Simulation summary

compound & symmetry & functional & mean Bader effective charge Q$_B$ of Ga [e] & mean Bader effective charge Q$_B$ of C [e] & mean Bader effective charge Q$_B$ of H [e] \\
\hline
C$_{12}$H$_{19}$Ga & P-1 & r2SCAN+rVV10 & 1.31 & -0.13 & 0.01 \\